CoFeSrSi2(100) in I-4m2, no. 119, d_slab = 9.9 Å
functional: PBEsol
surface energy σ: 1.9 J/m2

Pd2CoSe2(010) in Ibam, no. 72, top layer Se, then Pd
functional: r2SCAN
surface energy σ: 0.4 J/m2

Sc4AsTe3 in P63/mmc, (20-21) surface
functional: r²SCAN+rVV10
surface energy σ: 1.0 J/m2

As2O2S in P1, (010) surface
functional: r²SCAN+rVV10
surface energy σ: 0.1 J/m2

Ra2AsI(11-20) in R-3m, no. 166, d_slab = 4.9 Å
functional: r2SCAN
surface energy σ: 0.4 J/m2

Ta7Mo2Ga3 in P42/mmc, (111) surface
functional: r2SCAN
surface energy σ: 2.3 J/m2

Zn2AuZr(110) in Fm-3m, no. 225, d_slab = 4.5 Å
functional: optB88-vdW
remark: doubtful: it includes the strain energy of another functional's geometry
surface energy σ: 1.1 J/m2

mercury(II) tungstate(110) in C2/c, no. 15
functional: r2SCAN
surface energy σ: 0.5 J/m2

CuLaO3(100) in P21/c, no. 14, d_slab = 12.8 Å
functional: vdW-DF3-opt2
remark: doubtful: it includes the strain energy of another functional's geometry
surface energy σ: 0.8 J/m2

MnMo2V6(001) in C2/m, no. 12, d_slab = 6.3 Å
functional: r2SCAN
surface energy σ: 3.3 J/m2

HfSb(210) in P213, no. 198
functional: r2SCAN
surface energy σ: 1.3 J/m2

InNi5P(100) in P4/mmm, no. 123, top layer a half-occupied layer of Ni2In, then Ni3P
functional: r2SCAN
surface energy σ: 2.0 J/m2

AlZnAsS(11-20) in R3m, no. 160, d_slab = 5.9 Å
functional: r²SCAN+rVV10
remark: doubtful: it includes the strain energy of another functional's geometry
surface energy σ: 0.8 J/m2

GaPt2O6(110) in P42/mnm, no. 136
functional: PBEsol
surface energy σ: 1.4 J/m2

Fe2BiGdO6(0001) in R3, no. 146
functional: r2SCAN
remark: may be polar
surface energy σ: 1.0 J/m2

V3B4(112) in Immm, no. 71, top layer B, then VB
functional: r2SCAN
surface energy σ: 3.0 J/m2

Os4LaB4(110) in P42/n, no. 86, top layer a half-occupied layer of La, then B
functional: r2SCAN
surface energy σ: 2.2 J/m2

Ni2Nb3Si(211) in Imma, no. 74, non-spin-polarized
functional: r2SCAN
surface energy σ: 2.5 J/m2

carborundum(001) in Pbca, no. 61
functional: r2SCAN
surface energy σ: 1.8 J/m2
experiment: SiC (phase not stated): mean surface energy 2.8 J/m² (ceramic)

InFeO3(021) in Pnma, no. 62
functional: r2SCAN
remark: perhaps lowered by a distortion
surface energy σ: 1.2 J/m2

Nb5V in C2/m, (010) surface, 6.8 Å film
functional: r2SCAN
remark: doubtful: it includes the strain energy of another functional's geometry
surface energy σ: 2.1 J/m2

stannite HgCu2GeTe4(213) in I-42m, no. 121
functional: r²SCAN+rVV10
surface energy σ: 0.5 J/m2

Ba3CoC3N3(11-20) in P63/m, no. 176, top layer N, then Ba, CN and Ba
functional: r2SCAN
surface energy σ: 0.6 J/m2

α-NaFeO2-type potassium bismuth disulfide(10-11)
functional: r²SCAN+rVV10
surface energy σ: 0.5 J/m2

TiHf2C3(10-12) in P-3m1, no. 164
functional: r2SCAN
surface energy σ: 1.8 J/m2

Bi2SrO6(2-1-11) in P-31m, no. 162
functional: r2SCAN
surface energy σ: 0.8 J/m2

NiPd3Si4 in C2/m, (31-1) surface, no spin
functional: r2SCAN
surface energy σ: 1.2 J/m2

BeZn4S5(312) in I-4, no. 82
functional: r2SCAN
surface energy σ: 0.6 J/m2

NiPd2(110) in Immm, no. 71, d_slab = 10.8 Å
functional: PBEsol
surface energy σ: 1.8 J/m2

ThTl2Te3(101) in P21/m, no. 11
functional: r²SCAN+rVV10
remark: perhaps lowered by a distortion
surface energy σ: 0.3 J/m2

MgCuGa2 in Cmcm, (112) surface
functional: r2SCAN
surface energy σ: 0.9 J/m2

tetragonal CsN3 in I4/mcm, (101) surface
functional: r2SCAN
surface energy σ: 0.2 J/m2